r2SCAN+rVV10 shifted to the HSE06 gap gives orthorhombic Cs1 H1 (Cmcm, No. 63) a refractive index in the long-wavelength limit of 1.78, an electronic contribution to the dielectric constant of 3.19, a refractive index n (λ = 589 nm) of 1.85, a long-wavelength refractive-index anisotropy of 0.013, a Δn(589 nm) of 0.020 and a V-number of 16. Measurements on Cs1 H1 (Fm-3m) find a refractive index of 1.28 (at 589 nm).